At the r²SCAN+U level, Mn2SnO4 (Imma) (at 300 K) shows a cubic anharmonic force as a percentage of the harmonic force at classical thermal displacements of 18, a four-phonon percentage of the total scattering rate of heat-carrying phonons of 5 and a Wigner coherence term as a percentage of total κ$_{L}$ of 3.

According to r2SCAN, Rb$_{2}$MoO$_{6}$Se (Pnma) has a per-axis rms displacement of Rb atoms from equilibrium at 298 K of 0.141 Å, a per-axis rms displacement of Mo atoms from equilibrium at 298 K of 0.097 Å, a per-axis rms displacement of Se atoms from equilibrium at 298 K of 0.130 Å and a per-axis rms displacement of O atoms from equilibrium at 298 K of 0.141 Å.

As measured, Se (P3221) has a refractive index of 2.79 (trigonal, single crystal, at 1060 nm, in the basal plane, 296 K) and a size of the birefringence of 1.04 (trigonal). At the PBE+D3 level, trigonal selenium (remark: of the electrons alone, at long wavelengths) shows a n of 4.62 and a Δn of 0.984.

At the r²SCAN+rVV10 with HSE06 band edges level, a Dy$_{Ca}$ center in Bi$_{3}$Ca$_{5}$F (I4/mcm) (multiplicity 4, Wyckoff letter c, fractional position 0, 0, 0) (remark: 4f levels left out) shows an E(1+/0) - E$_{VBM}$ of 0.42 eV and a donor ionization energy (1+/0) of 0.01 eV.